Computed values

| crystal | symmetry | case | method | remark | result |
|---|---|---|---|---|---|
| C12H10N2PtS2 | #15 | - | r2SCAN+rVV10 shifted to the HSE06 gap | - | zero-frequency electronic refractive index 2.26; high-frequency dielectric constant 5.10; birefringence in the long-wavelength limit 0.890; optical anisotropy Δn (589 nm) 2.597; threshold energy for direct absorption of 1 per micrometer 1.58 eV |
| antifluorite sodium oxide | - | temperature: 300 | DFT (r2SCAN) | - | r2SCAN-BTE phonon thermal conductivity at 300 K, maximised over all directions 9.94 W/m-K; isotropic average of the lattice thermal conductivity tensor at 300 K without isotopic disorder (phonon Boltzmann equation, r2SCAN meta-GGA) 9.95 W/m-K; Γ_4ph/Γ_total of heat-carrying phonons at 300 K (r2SCAN, BTE) 12.0 %; phonon mean free path at 50% cumulative lattice thermal conductivity at 300 K (BTE, r2SCAN) 18.2 nm; aa component of the lattice thermal conductivity tensor at 300 K (BTE with r2SCAN force constants) 9.94 W/m-K; b-axis lattice thermal conductivity at 300 K from the Boltzmann transport equation with r2SCAN 9.94 W/m-K |
| Pd2O5S | #12 | - | r2SCAN+rVV10 | - | density ρ 5.44 g cm⁻³; energy relative to competing phases 18 meV/atom; cohesive energy 4.24 eV atom⁻¹; density of states at the Fermi level 0.05 per eV per atom |
| TiLi2OS2 | #14 | - | DFT (r2SCAN) | - | E_above_hull 61 meV/atom; cohesive energy 4.70 eV atom⁻¹; density ρ 2.32 g cm⁻³ |
| boron tribromide | #176 | - | r2SCAN+rVV10 | - | mean Bader basin volume V_Bader of B 5.1 Å^3; mean Bader basin volume V_Bader of Br 37.8 Å^3 |
| tetradymite-type Bi2Te2Se | R-3m | interstitial Se | hybrid DFT (HSE06) | further charges may be stable | transition level (2+/0) above Ev 0.18 eV; transition level (2+/0) below Ec 0.52 eV |
| MgCdZn4Te6 | P3m1 | - | evGW@r2SCAN | - | theoretical VBM–CBM gap 2.3 eV |
| Ta2Ba3Se8 | #3 | - | r2SCAN+rVV10 | - | hole effective mass along the b axis 0.57 mₑ; hole effective mass at 11 degrees from the crystallographic a direction 0.79 mₑ; hole mass 11° off the ab-plane normal 2.1 mₑ |
| Co7Tb2B3 | #191 | - | DFT (r2SCAN) | - | E_above_hull 38 meV/atom; density ρ 9.17 g cm⁻³; total magnetic moment without the 4f contribution 5.63 μB per formula unit |
| Ga3AlN4 | P-43m | Al on Ga's site, in the growth that favours it most | r2SCAN with HSE06 band edges | - | formation energy (EF = Eg/2) -0.03 eV |
| SnHf3CGe3 | P3m1 | - | WC | doubtful: it includes the strain energy of another functional's geometry | ΔHf 0.5 eV atom⁻¹ |
| Bi2BaB4O10 | #14 | substitutional F on the O site, site 4e at 0.44 0.12 0.41 | r2SCAN with HSE06 band edges | - | no-phonon line energy for hole trapping by the defect in charge state 0 3.48 eV; relaxation energy for hole capture in charge state 0 1.07 eV; average vibrational quantum for hole capture by a center of charge 0 55 meV; Huang–Rhys factor S (lower bound, hole capture, q = 0) 19.4; ΔEb (classical, nonradiative hole capture, q = 0) 1.36 eV; Eem (radiative h⁺ capture, initial charge 0) 2.41 eV |